When high-pressure orthorhombic WO2 is calculated with DFT (r2SCAN), the unit-cell volume is 391.0 Å³ and the number of atoms in the cell is 36.
When Hf3AlN (Cmcm) is calculated with DFT (r2SCAN), the volume of the conventional unit cell (Z = 4) is 331.6 Å³ and the volume per atom is 16.58 Å³.
When CeVO4 (I41/amd) is calculated with DFT (PBE), the unit cell volume is 352.3 Å³, the number of atoms in the cell is 24 and the volume per atom is 14.68 Å³.
When SrBi2Ta2O9 (Aea2) is calculated with DFT (r2SCAN), the volume of the conventional unit cell (Z = 4) is 780.6 Å³.
We ran DFT (r2SCAN) on Ca3Sc2O6 (I4/mmm) and found that its conventional cell volume is 303.9 Å³, its number of atoms in the cell is 22 and its volume per atom is 13.82 Å³.
We ran SevenNet-0 (machine-learned potential) on HgSbSe2 (R-3m) and found that its volume of the unit cell (hexagonal axes, 12 atoms) is 311.1 Å³.
We ran DFT (r2SCAN) on CdZr2N (R-3m) and found that its conventional cell volume (hexagonal axes, Z = 3) is 209.8 Å³ and its volume per atom is 17.48 Å³.
We ran DFT (r2SCAN) on KW2As2 (I4/mmm) and found that its unit cell volume (Z = 2) is 224.1 Å³.